Computed values

formula  space group  method  result
caesium hexafluorobismuthate  R-3, No. 148  r2SCAN  volume of the conventional unit cell (hexagonal axes, Z = 3) 448.5 Å³
TiZnBi  I4/mmm  PET-OMat-S (machine-learned potential)  conventional cell volume (12 atoms) 252.9 Å³
Tl3Pu2O7  Cmmm  r2SCAN+rVV10  volume of the unit cell 401.8 Å³; number of atoms in the cell 24
SnSi7C8  F-43m, No. 216  r2SCAN  cell volume 702.9 Å³; number of atoms in the cell 64; volume per atom 10.98 Å³
L-antimony(III) oxide fluoride  -  LDA  cell volume V 183.6 Å³; number of atoms in the cell 12
BaAlBr6  Fm-3m, No. 225  r2SCAN  unit-cell volume 1449 Å³; number of atoms in the cell 32
Al4PAs3  Amm2, No. 38  PET-OMAD-S (machine-learned potential)  volume of the conventional unit cell 356.0 Å³; number of formula units Z 2; volume per atom 22.25 Å³
Sc4ZrNi5  P4/mmm, No. 123  MACE-MPA-0 (machine-learned potential)  unit cell volume (Z = 1) 162.2 Å³
KMgBiI6  P312, No. 149  MACE-MPA-0 (machine-learned potential)  volume of the conventional unit cell (9 atoms) 422.0 Å³; volume per atom 46.89 Å³
Cu3Au-type Ni3Pt  -  PBEsol  conventional cell volume (Z = 1) 46.79 Å³
indium mononitride  R3m, No. 160  PET-OMAD-S (machine-learned potential)  cell volume (hexagonal axes) 466.0 Å³; number of atoms in the cell 30
MgCu2GeTe4  Pmm2, No. 25  PBEsol  unit-cell volume 224.1 Å³; number of atoms in the cell 8
TiVF6  P-1, No. 2  r2SCAN+U  unit cell volume (Z = 1) 108.5 Å³
TaMo  Pm-3m, No. 221  PBE  conventional cell volume (Z = 1) 33.68 Å³
gallium antimonate  C2/m, No. 12  SevenNet-l3i5 (machine-learned potential)  volume of the unit cell 309.5 Å³; number of formula units Z 4
GdPt7  Fm-3m, No. 225  PBE  unit cell volume (Z = 4) 534.1 Å³; volume per atom 16.69 Å³
Pd3Ag  C2/m, No. 12  HSE06  cell volume (Z = 2) 124.3 Å³
InGa2Al3As6  P3m1, No. 156  r2SCAN+SOC  unit cell volume 284.6 Å³; number of formula units Z 1; volume per atom 23.72 Å³
WPt2Cu  Cmmm  optPBE-vdW  unit-cell volume (Z = 2) 119.4 Å³; volume per atom 14.93 Å³
TiVN2  R-3m, No. 166  PBEsol  unit cell volume (hexagonal axes, 12 atoms) 106.2 Å³
WSi  P-6m2  PBEsol  unit cell volume 29.36 Å³; number of atoms in the cell 2
Sr2Pd6GaGe  C2/m, No. 12  r2SCAN  unit-cell volume 415.6 Å³; number of atoms in the cell 20
stannous sulfide  I4/m, No. 87  PET-OMAD-S (machine-learned potential)  cell volume 457.8 Å³; number of atoms in the cell 16
Cu2SiS3  Imm2, No. 44  r2SCAN  cell volume V (12 atoms) 209.6 Å³